DFT results

r2SCAN+rVV10 predicts that P21/c La2SiO5(010) on Im-3m Mo(100) (remark: this method missed its lab check) has a static dielectric constant κ of the film's parent bulk crystal perpendicular to the interface of 14.5 and a bulk high-frequency dielectric constant of the film material along the film normal of 3.65.
r2SCAN+rVV10 predicts that cubic Al(111) covered by tetragonal ZrO2(101) (remark: this method missed its lab check) has a static dielectric constant κ of the film's parent bulk crystal perpendicular to the interface of 49.9 and a bulk high-frequency dielectric constant of the film material along the film normal of 5.11.
r2SCAN+rVV10 predicts that cubic Pt(100) covered by cubic MgO(100) (remark: this method missed its lab check) has a static dielectric constant κ of the film's parent bulk crystal perpendicular to the interface of 9.38 and a bulk high-frequency dielectric constant of the film material along the film normal of 3.01.
r2SCAN+rVV10 gives Fm-3m SrF2(110) on monolayer MoSe2 (remark: this method missed its lab check) a static dielectric constant κ of the film's parent bulk crystal perpendicular to the interface of 6.49 and a bulk high-frequency dielectric constant of the film material along the film normal of 2.18.
r2SCAN+rVV10 predicts that cubic Ni(100) covered by tetragonal TeO2(100) (remark: this method missed its lab check) has a static dielectric constant κ of the film's parent bulk crystal perpendicular to the interface of 21.1 and a bulk high-frequency dielectric constant of the film material along the film normal of 5.02.